cubic Cd2Ta2O7 (#227) by optPBE-vdW -> unit cell volume 1167 Å³, number of formula units Z 8
cubic Cs4ZnCl6 (#229) by GGA-PBEsol -> unit cell volume 881.1 Å³, number of formula units Z 2
AgAlTi2O6 (P4/mmm) by GGA-PBE -> unit cell volume 113.0 Å³, number of atoms in the cell 10
orthorhombic Mn2Au2Te (#63) by r2SCAN+rVV10 -> unit cell volume (20 atoms) 431.0 Å³